Calculated properties

Calculations on CsMnGa2(PO4)3·2H2O (space group C2/c) with r2SCAN+U yield an elastic constant C11 of 126 GPa, an elastic constant C12 of 50.7 GPa, an elastic constant C13 of 50.0 GPa, an elastic constant C22 of 130 GPa, an elastic constant C23 of 64.2 GPa and an elastic constant C33 of 130 GPa.

Calculations on Cu2FeGa (space group P4/mmm, no. 123) with r2SCAN meta-GGA yield an elastic constant C11 of 195 GPa, an elastic constant C12 of 114 GPa, an elastic constant C13 of 118 GPa, an elastic constant C33 of 220 GPa, an elastic constant C44 of 87.2 GPa and an elastic constant C66 of 81.2 GPa.

With r2SCAN meta-GGA, we obtain for gallium niobate (GaNbO4) (space group Pnc2, no. 30) an elastic constant C11 of 351 GPa, an elastic constant C12 of 165 GPa, an elastic constant C13 of 108 GPa, an elastic constant C22 of 346 GPa, an elastic constant C23 of 160 GPa and an elastic constant C33 of 267 GPa.

Calculations on ordered SnSe1.5S0.5 (space group P-1, no. 2) with r2SCAN+rVV10 yield an elastic constant C45 of 0.2 GPa, an elastic constant C46 of 13.6 GPa and an elastic constant C56 of 0.0 GPa.

With r2SCAN meta-GGA, we obtain for VCr4Ir5 (space group P4/mmm, no. 123) an elastic constant C11 of 441 GPa, an elastic constant C12 of 56.5 GPa, an elastic constant C13 of 189 GPa, an elastic constant C33 of 336 GPa, an elastic constant C44 of 180 GPa and an elastic constant C66 of 83.1 GPa.

Calculations on Sr2Mn(PO4)(P2O7) (space group P2_1/c, no. 14) with r2SCAN+U yield an elastic constant C46 of 1.7 GPa.

With r2SCAN meta-GGA, we obtain for Sc3NiSi3 (space group C2/m, no. 12) an elastic constant C44 of 89.6 GPa, an elastic constant C55 of 74.1 GPa, an elastic constant C66 of 79.6 GPa, an elastic constant C15 of 2.4 GPa, an elastic constant C25 of 1.3 GPa and an elastic constant C35 of 3.1 GPa.

Calculations on Cs3Cd2F7 (space group I4/mmm) with r2SCAN meta-GGA yield an elastic constant C11 of 88.5 GPa, an elastic constant C12 of 28.1 GPa, an elastic constant C13 of 27.8 GPa, an elastic constant C33 of 75.6 GPa, an elastic constant C44 of 11.5 GPa and an elastic constant C66 of 19.2 GPa.

With r2SCAN meta-GGA, we obtain for Y2GeAs (space group Cmcm, no. 63) an elastic constant C11 of 153 GPa, an elastic constant C12 of 38.5 GPa, an elastic constant C13 of 72.2 GPa, an elastic constant C22 of 163 GPa, an elastic constant C23 of 25.2 GPa and an elastic constant C33 of 145 GPa.

Calculations on Zr3C2Bi (space group P6_3/mmc, no. 194) with r2SCAN meta-GGA yield an elastic constant C11 of 269 GPa, an elastic constant C12 of 102 GPa, an elastic constant C13 of 86.8 GPa, an elastic constant C33 of 241 GPa and an elastic constant C44 of 83.0 GPa.

Calculations on C7H5Cl2FN2O3 (space group P-1, no. 2) with r2SCAN+rVV10 yield an elastic constant C11 of 25.5 GPa, an elastic constant C12 of 9.7 GPa, an elastic constant C13 of 8.2 GPa, an elastic constant C22 of 35.6 GPa, an elastic constant C23 of 7.7 GPa and an elastic constant C33 of 33.2 GPa.

Calculations on Li4MnTiO6 (space group C2, no. 5) with r2SCAN+U yield an elastic constant C46 of -20.8 GPa.